Calculated properties

[PBE] B2 Co1 Fe1 [Amm2]: unit cell volume (Z = 2) = 63.40 Å³
[r2SCAN] CsCl-type RuGa: volume of the unit cell = 26.96 Å³, number of formula units Z = 1
[PET-OMat-S (machine-learned potential)] Au3 Ge2 Sn2 [C2/m]: unit-cell volume (14 atoms) = 313.3 Å³
[r2SCAN] Rh1 Sb1 Te1 [P213]: cell volume V = 268.2 Å³, number of formula units Z = 4, volume per atom = 22.35 Å³
[r2SCAN+U] popovite (Cu5O2(AsO4)2): cell volume (Z = 1) = 203.1 Å³, volume per atom = 11.95 Å³
[r2SCAN] TiCuIn [P63/mmc]: volume of the conventional unit cell = 99.14 Å³, number of atoms in the cell = 6
[PBE+U] Au4 Gd3 Zn7 [Immm]: volume of the conventional unit cell (Z = 2) = 540.7 Å³
[r2SCAN+rVV10] Pt1 Te4 Ti2 [P21/m]: unit cell volume (28 atoms) = 712.6 Å³
[HISS+SOC] Pd1 Si1 Te1 [F-43m]: unit cell volume (12 atoms) = 252.1 Å³
[PBEsol] K2Si2O5 (potassium disilicate) [I41/a]: unit-cell volume (Z = 8) = 1177 Å³, volume per atom = 16.35 Å³
[r2SCAN] H5 Na3 O16 Se4 [P-1]: unit cell volume = 349.7 Å³, number of formula units Z = 1
[HSE06+D3] C4 F6 Hg1 [P-1]: volume of the unit cell = 164.7 Å³, number of formula units Z = 1, volume per atom = 14.97 Å³
[r2SCAN+rVV10] Co2Sc2Se5 [P-1]: unit cell volume (36 atoms) = 806.8 Å³, volume per atom = 22.41 Å³
[r2SCAN] O5 Si2 Zn1 [C2/c]: volume of the unit cell = 315.6 Å³, number of formula units Z = 4
[r2SCAN+rVV10] Li5 S4 Tl1 [P-3m1]: unit cell volume = 367.6 Å³, number of atoms in the cell = 20
[PBEsol] tetragonal iron disilicide: unit-cell volume = 36.64 Å³, number of formula units Z = 1
[MACE-MPA-0 (machine-learned potential)] Ce1 H6 Pr1 [P4/mmm]: unit cell volume (Z = 1) = 80.59 Å³
[MEAM (force field)] cubic niobium carbide: volume of the conventional unit cell = 94.82 Å³, number of formula units Z = 4
[MACE-MPA-0+D3(BJ) (machine-learned potential)] In1 O6 Sc2 Y1 [R3]: unit cell volume (hexagonal axes) = 383.6 Å³, number of formula units Z = 3
[PET-MAD-S 1.6 (machine-learned potential)] N1 P1 Si2 [P2/m]: unit cell volume = 131.0 Å³, number of formula units Z = 2
[HSE06] Li3 Mg2 Nb1 O6 [C2/m]: volume of the unit cell = 220.6 Å³, number of atoms in the cell = 24
[PBEsol] Mo6C5 [C2/m]: volume of the unit cell (Z = 2) = 242.9 Å³
[r2SCAN+rVV10] CoI2 (cobalt(II) iodide) [Pmc21]: unit-cell volume (6 atoms) = 210.1 Å³
[r2SCAN] Mo4NiH5 [I4/m]: unit cell volume = 165.8 Å³, number of formula units Z = 2, volume per atom = 8.290 Å³